DFT results

Ca2Ni3PdSb4 (space group P-4m2) was studied in r2SCAN meta-GGA, where its unscreened plasma energy of the conduction electrons equals 4.14 eV, its lowest principal unscreened plasma frequency equals 3.52 eV, its lowest plasmon energy equals 14.60 eV, its plasmonic quality factor −ε1/ε2 at 633 nm equals 0.40, its percentage of solar radiation absorbed by an opaque slab equals 42 % and its visible transmittance T_vis at a film thickness of 10 nm equals 47 %.

Within r2SCAN meta-GGA, Sr2PtCu3Sb4 (space group P-4m2) is found to have an unscreened plasma energy of the conduction electrons of 4.37 eV, a lowest principal unscreened plasma frequency of 3.07 eV, a lowest plasmon energy of 13.52 eV, a percentage of solar radiation absorbed by an opaque slab of 43 %, a visible transmittance T_vis at a film thickness of 10 nm of 43 % and a hyperbolic bandwidth of 0.00 eV.

CaAgIn (space group Pnma) was studied in r2SCAN meta-GGA, where its unscreened plasma energy of the conduction electrons equals 3.67 eV, its lowest principal unscreened plasma frequency equals 3.16 eV, its lowest plasmon energy equals 11.12 eV, its plasmonic quality factor −ε1/ε2 at 633 nm equals 0.35, its percentage of solar radiation absorbed by an opaque slab equals 36 % and its visible transmittance T_vis at a film thickness of 10 nm equals 22 %.

LaPd12Bi3 (space group P4/mmm) was studied in r2SCAN meta-GGA, where its unscreened plasma energy of the conduction electrons equals 2.90 eV, its lowest principal unscreened plasma frequency equals 1.75 eV, its lowest plasmon energy equals 19.91 eV, its percentage of solar radiation absorbed by an opaque slab equals 41 %, its visible transmittance T_vis at a film thickness of 10 nm equals 17 % and its hyperbolic bandwidth equals 0.00 eV.